First-principles data

## ordered Ta0.6Nb0.4W (space group P2/m), neutral Nb-site vacancy, simulation box of 40 atoms
HSE06 results
near-Fermi-level density of states (DOS, window half-width ≈ 0.4 eV): 0.663 states/eV per atom

## titanium ruthenium silicide (TiRuSi) (space group Pnma)
r²SCAN results
remark: doubtful: the average over energy may be far from the value at the Fermi level itself, and can even change the other way
near-Fermi-level density of states (DOS, window half-width ≈ 0.4 eV): 0.441 states/eV per atom

## LaAl4 intermetallic (space group I4/mmm), neutral B in an interstitial position, simulation box of 25 atoms
HSE06 results
near-Fermi-level density of states (DOS, window half-width ≈ 0.4 eV): 0.351 states/eV per atom

## orthorhombic dimolybdenum carbide, O atom occupying a C lattice site, 1/8 substitution
r²SCAN results
near-Fermi-level density of states (DOS, window half-width ≈ 0.4 eV): 0.580 states/eV per atom

## WC-type tantalum nitride, Lu atom occupying a Ta lattice site, 1/18 substitution
PBEsol results
near-Fermi-level density of states (DOS, window half-width ≈ 0.4 eV): 0.249 states/eV per atom

## BaPdGa6 (space group P4/mmm)
r²SCAN results
near-Fermi-level density of states (DOS, window half-width ≈ 0.4 eV): 0.297 states/eV per atom

## NbHfPt2Te8 (space group C2/m)
HSE06 results
near-Fermi-level density of states (DOS, window half-width ≈ 0.4 eV): 0.330 states/eV per atom

## NbWSSe3 (space group Pmn2_1), P atom occupying a S lattice site, 1/4 substitution
rVV10 results
near-Fermi-level density of states (DOS, window half-width ≈ 0.4 eV): 0.498 states/eV per atom

## Fe7Au9 (space group I4/mmm), on the lattice of Fe7Pd9
PBEsol results
remark: doubtful
near-Fermi-level density of states (DOS, window half-width ≈ 0.4 eV): 1.428 states/eV per atom
spin polarization near E_F: -18.34 %
maximum site-projected spin moment: 2.690 μ_B

## magnesium copper tin antimonide (Mg2Cu2SnSb) (space group P-4m2)
r²SCAN results
near-Fermi-level density of states (DOS, window half-width ≈ 0.4 eV): 0.240 states/eV per atom

## Y2ZrTaAs2 (space group Immm)
LAK results
near-Fermi-level density of states (DOS, window half-width ≈ 0.4 eV): 0.716 states/eV per atom

## Ir2Pd3 (space group R-3m), Pt substituting for Pd (next to 3 Ir and 9 Pd), 1 in 21
r²SCAN results
near-Fermi-level density of states (DOS, window half-width ≈ 0.4 eV): 1.197 states/eV per atom

## Cu4Zn3 intermetallic (space group R-3), Al atom occupying a Zn lattice site, Al doping level: 8.33%
MGGAC results
near-Fermi-level density of states (DOS, window half-width ≈ 0.4 eV): 0.255 states/eV per atom

## magnesium platinum gallium oxide (Mg2PtGaO6) (space group R3), Cd atom occupying a Ga lattice site, 1/4 substitution
rev-vdW-DF2 results
near-Fermi-level density of states (DOS, window half-width ≈ 0.4 eV): 0.463 states/eV per atom

## MoPt3S8 (space group C2/m), on the lattice of MoPt3Se8
r2SCAN+rVV10 results
remark: doubtful: the average over energy may be far from the value at the Fermi level itself, and can even change the other way
near-Fermi-level density of states (DOS, window half-width ≈ 0.4 eV): 0.318 states/eV per atom

## AgInSe2 (silver indium selenide) (space group R3m), ordered Pm structure with 50% unlike-atom pairs
r²SCAN results
near-Fermi-level density of states (DOS, window half-width ≈ 0.4 eV): 0.142 states/eV per atom

## L12 PtAu3 (space group Pm-3m)
LDA results
near-Fermi-level density of states (DOS, window half-width ≈ 0.4 eV): 0.472 states/eV per atom

## HfNbSe4 (space group P2/m)
HSE06+D3(BJ) results
near-Fermi-level density of states (DOS, window half-width ≈ 0.4 eV): 0.333 states/eV per atom

## Nb4CoPtAl6 intermetallic (space group P-3m1), ε_biax = -1.6% in the (0001) plane
PBEsol results
near-Fermi-level density of states (DOS, window half-width ≈ 0.4 eV): 0.573 states/eV per atom
E_strain: 8.203 meV atom⁻¹
average in-plane stress (σ_xx + σ_yy)/2 (tensile > 0): -5.363 GPa

## Ti6C5S (space group C2/m), at 9 GPa
OFR2 results
near-Fermi-level density of states (DOS, window half-width ≈ 0.4 eV): 0.292 states/eV per atom

## ordered HfTaS0.5Se3.5 (space group P3m1), neutral Hf-site vacancy (site 1 of 2), simulation box of 36 atoms
HISS results
near-Fermi-level density of states (DOS, window half-width ≈ 0.4 eV): 0.337 states/eV per atom

## SnCd2STe2 (space group C2/m)
MS0 results
near-Fermi-level density of states (DOS, window half-width ≈ 0.4 eV): 0.154 states/eV per atom

## NbIr3 (space group Pm-3m), Sc substituting for Nb, 1 in 8
PBEsol results
near-Fermi-level density of states (DOS, window half-width ≈ 0.4 eV): 0.496 states/eV per atom

## Be2V intermetallic (space group P6_3/mmc), using the Be2Mo cell parameters
PBEsol+SOC results
near-Fermi-level density of states (DOS, window half-width ≈ 0.4 eV): 0.879 states/eV per atom

## scandium cobalt indium germanide (Sc3CoIn3Ge2) (space group P31m), Al atom occupying a Ge lattice site, 1/6 substitution
r²SCAN results
near-Fermi-level density of states (DOS, window half-width ≈ 0.4 eV): 0.367 states/eV per atom

## Mg3Hf3Cu3Zn2In (space group Imm2)
HSE06 results
near-Fermi-level density of states (DOS, window half-width ≈ 0.4 eV): 0.311 states/eV per atom
ΔH_mix relative to MgHfCuZn (F-43m) and MgHfCuIn (F-43m): -1.999 meV atom⁻¹

## TiCoIrAl intermetallic (space group P4_222)
r²SCAN results
near-Fermi-level density of states (DOS, window half-width ≈ 0.4 eV): 0.307 states/eV per atom
spin polarization near E_F: 74.52 %
modulus of rigidity (Hill average): 101.8 GPa
polycrystalline Young's modulus (Hill): 261.0 GPa
elastic stiffness constant C11: 298.4 GPa
elastic stiffness constant C12: 151.0 GPa

## SrMo2Ge2C (space group P4/mmm)
r2SCAN+SOC results
near-Fermi-level density of states (DOS, window half-width ≈ 0.4 eV): 0.447 states/eV per atom

## Pd2ScTe3 (space group P-3m1)
WC results
near-Fermi-level density of states (DOS, window half-width ≈ 0.4 eV): 0.510 states/eV per atom

## titanium chromium carbide (TiCrC) (space group R3m)
PBEsol results
near-Fermi-level density of states (DOS, window half-width ≈ 0.4 eV): 0.908 states/eV per atom

## titanium zirconium nickel silicide (TiZrNiSi3) (space group Pm)
r²SCAN results
near-Fermi-level density of states (DOS, window half-width ≈ 0.4 eV): 0.562 states/eV per atom

## SrCa2LaNi intermetallic (space group P4/mmm), neutral Ni-site vacancy, simulation box of 30 atoms
HSE06 results
near-Fermi-level density of states (DOS, window half-width ≈ 0.4 eV): 0.737 states/eV per atom